Computed values

Task: estimate the r2SCAN result for CrCo2Zn [Fm-3m].
Answer: conventional cell volume 180.1 Å³ and number of atoms in the cell 16

Q: What does HISS+SOC give for NiAs-type platinum monobismuthide?
A: The conventional cell volume is 89.72 Å³, the number of atoms in the cell is 4 and the volume per atom is 22.43 Å³.

Q: What does rVV10 give for monoclinic SnPb₂Se₄ [Cm]?
A: The conventional cell volume is 846.9 Å³ and the number of atoms in the cell is 28.

Task: estimate the PBE result for rhombohedral PbAl₂SnO₆ [R3].
Answer: conventional cell volume (hexagonal axes, 30 atoms) 339.1 Å³ and volume per atom 11.30 Å³

Task: estimate the MACE-MPA-0 (machine-learned potential) result for trigonal LaGdGeN₂O₂ [P3m1].
Answer: conventional cell volume (Z = 1) 121.6 Å³

Q: What does EAM (force field) give for orthorhombic Ti₂Al₇ [Fmmm]?
A: The conventional cell volume (Z = 4) is 631.7 Å³ and the volume per atom is 17.55 Å³.

Q: What does r2SCAN give for NbTi2Mo [Fm-3m]?
A: The conventional cell volume is 263.2 Å³ and the number of formula units Z is 4.

Task: estimate the PBEsol result for CaTi2WO8 [C2/m].
Answer: conventional cell volume (24 atoms) 286.9 Å³

Task: estimate the LDA result for trigonal GeSi₃ [P3m1].
Answer: conventional cell volume 80.20 Å³, number of formula units Z 1 and volume per atom 20.05 Å³

Q: What does rVV10 give for orthorhombic CBr₂Te₄ [Pna2₁]?
A: The conventional cell volume (Z = 4) is 911.8 Å³ and the volume per atom is 32.57 Å³.

Task: estimate the PET-OMat-S (machine-learned potential) result for RuSi [F-43m].
Answer: conventional cell volume (Z = 4) 150.5 Å³

Q: What does r2SCAN give for monoclinic CsInTe₂ [C2/c]?
A: The conventional cell volume is 2847 Å³ and the number of atoms in the cell is 64.

Q: What does MACE-MPA-0 (machine-learned potential) give for tetragonal La₂SnPbO₂ [P4mm]?
A: The conventional cell volume is 140.9 Å³ and the number of atoms in the cell is 6.

Task: estimate the r2SCAN result for cubic Sc₆SiGeC₂ [Fm-3m].
Answer: conventional cell volume 693.4 Å³ and number of formula units Z 4

Q: What does PBEsol give for monoclinic Ba₂CdB₂O₆ [C2/m]?
A: The conventional cell volume (Z = 2) is 294.4 Å³.

Q: What does PET-OMat-S (machine-learned potential) give for monoclinic Al₂In₄N₃P₃ [Cm]?
A: The conventional cell volume is 452.5 Å³, the number of atoms in the cell is 24 and the volume per atom is 18.85 Å³.